According to DFT-r2SCAN, La<sub>2</sub>Ga<sub>3</sub>Sn<sub>3</sub> [Pmmm] has a unit cell volume (8 atoms) of 199.2 Å³ and a volume per atom of 24.90 Å³.
At the DFT-r2SCAN level, Ba<sub>2</sub>CoAuN [P4/mmm] shows a unit-cell volume (Z = 1) of 116.8 Å³.
According to DFT-PBEsol, Ti<sub>3</sub>AlN<sub>4</sub> [Pm-3m] has a unit cell volume of 73.11 Å³ and a number of formula units Z of 1.
According to DFT-PBEsol, CuPt-ordered InGaSb<sub>2</sub> has a conventional cell volume (hexagonal axes, 12 atoms) of 379.2 Å³.
According to DFT-HSE06, silver monobromide [P3m1] has a cell volume V of 340.2 Å³ and a number of atoms in the cell of 12.
At the rVV10 level, HfTeHBr [R3m] shows a unit-cell volume (hexagonal axes) of 256.0 Å³, a number of formula units Z of 3 and a volume per atom of 21.34 Å³.
According to DFT-r2SCAN, Mg<sub>4</sub>PI<sub>5</sub> [P2<sub>1</sub>/m] has a volume of the unit cell (Z = 2) of 638.6 Å³ and a volume per atom of 31.93 Å³.
According to DFT-HSE06, Cu<sub>2</sub>Al<sub>2</sub>TeSe<sub>3</sub> [C2] has a cell volume V of 372.8 Å³ and a number of formula units Z of 2.
At the PET-OMat-S (machine-learned potential) level, HgCd<sub>4</sub>Te<sub>5</sub> [I-4] shows a unit-cell volume of 730.0 Å³ and a number of formula units Z of 2.
According to MACE-MPA-0 (machine-learned potential), RhBi<sub>4</sub> [P4/nbm] has a cell volume V of 281.3 Å³ and a number of atoms in the cell of 10.
At the DFT-r2SCAN level, PtBi2 [P-3m1] shows a unit cell volume of 83.04 Å³, a number of formula units Z of 1 and a volume per atom of 27.68 Å³.
According to r2SCAN+rVV10, Rb<sub>4</sub>LiSn<sub>2</sub>VO<sub>7</sub> [R3m] has a cell volume V (hexagonal axes, Z = 3) of 942.3 Å³.